DFT results

At the DFT (r2SCAN) level, orthorhombic MnPtCo3Ni3 (space group Amm2, No. 38) (remark: another spin order may be lower) shows a total magnetic moment of 11.68 μB per formula unit.
According to r²SCAN+rVV10, NaPbCd2Cl8 (space group P2/m) has a total magnetic moment of 0.82 μB per formula unit.
At the WC level, orthorhombic Lu3FeO6 (space group Cmc2_1, No. 36) (remark: another spin order may be lower) shows a total magnetic moment of 5.0 μB per formula unit.
At the r²SCANh level, monoclinic Li3Cu2O4 (space group C2/m, No. 12) shows a total magnetic moment of 0.00 μB per formula unit.
According to hybrid DFT (HSE06), cubic LiTl2CrF6 (space group Fm-3m, No. 225) (remark: the magnetic order is undecided) has a total magnetic moment of 3.0 μB per formula unit.
According to DFT (r2SCAN), hexagonal FeCuSi (space group P6_3/mmc, No. 194) (remark: not the ground state) has a total magnetic moment of 2.08 μB per formula unit.
According to DFT (r2SCAN), Mn2Cu (space group P-1) has a total magnetic moment of 0.00 μB per formula unit.
At the DFT (r2SCAN) level, monoclinic W2P3 (space group C2/m, No. 12) shows a total magnetic moment of 0.00 μB per formula unit.
According to DFT (r2SCAN), Ca2RhH5 (space group I4mm) has a total magnetic moment of 0.00 μB per formula unit.
At the r²SCAN+rVV10 level, tetragonal YPt2CdBi2 (space group I-42d, No. 122) shows a total magnetic moment of 0.00 μB per formula unit.
According to DFT-PBE, Ba2BiO (space group I4/m) has a total magnetic moment of 0.00 μB per formula unit.
According to r²SCAN+rVV10, triclinic CsGaSn2S6 (space group P1, No. 1) has a total magnetic moment of 0.00 μB per formula unit.
According to rev-vdW-DF2, trigonal Cr2PtSe2Te4 (space group P3m1, No. 156) (remark: another spin order may be lower) has a total magnetic moment of 5.19 μB per formula unit.
At the DFT (r2SCAN) level, Zr8Nb8SnSb7 (space group P4mm) shows a total magnetic moment of 0.00 μB per formula unit.
According to DFT (r2SCAN), Y10In3Bi3 (space group P-62m) has a total magnetic moment of 1.23 μB per formula unit.
At the hybrid DFT (HSE06) level, cubic MnTe2 (manganese ditelluride) (space group Pa-3, No. 205) (remark: other calculations of this phase find no net moment) shows a total magnetic moment of 3.5 μB per formula unit.
At the DFT (r2SCAN) level, hexagonal Hf9Re4As (space group P6_3/mmc, No. 194) shows a total magnetic moment of 0.00 μB per formula unit.
According to DFT (r2SCAN), monoclinic Y2FeCrO6 (space group P2_1/c, No. 14) has a total magnetic moment of 0.00 μB per formula unit.
At the r²SCAN+U+rVV10 level, Ba2SrY2Cu2PtO10 (space group C2/m) shows a total magnetic moment of 0.00 μB per formula unit.
At the DFT (r2SCAN) level, KCuH2 (space group I4/mcm) shows a total magnetic moment of 0.00 μB per formula unit.
At the DFT (r2SCAN) level, hexagonal U2NiSi3 (space group P6/mmm, No. 191) shows a total magnetic moment of 0.00 μB per formula unit.
According to DFT (r2SCAN), rhombohedral Y4Ag3In (space group R-3m, No. 166) has a total magnetic moment of 0.00 μB per formula unit.
According to HSE03, Fe2MnPdNi4 (space group P4/mmm) (remark: another spin order may be lower) has a total magnetic moment of 13.14 μB per formula unit.
At the r²SCAN+U level, monoclinic Sr2CrOsO6 (space group C2/m, No. 12) shows a total magnetic moment of 0.00 μB per formula unit.